Mo5V2 [C2/m]; r2SCAN; superconducting transition temperature for μ* = 0.10 0.00 K; superconducting transition temperature for μ* = 0.16 0.00 K
LaAu2Si2 [I4/mmm]; PBEsol+SOC; superconducting transition temperature for μ* = 0.10 0.14 K; superconducting transition temperature for μ* = 0.16 0.00 K
CaSc2Pd3 [P4/mmm]; r2SCAN; superconducting transition temperature for μ* = 0.10 0.00 K; superconducting transition temperature for μ* = 0.16 0.00 K
Cu2P2Ti [P-3m1]; r2SCAN; superconducting transition temperature for μ* = 0.10 0.00 K; superconducting transition temperature for μ* = 0.16 0.00 K
AlC2SZr4 [P-6m2]; r2SCAN; superconducting transition temperature for μ* = 0.10 0.00 K; superconducting transition temperature for μ* = 0.16 0.00 K
cubic Laves phase Cr2Nb; r2SCAN; superconducting transition temperature for μ* = 0.10 15 K; superconducting transition temperature for μ* = 0.16 10 K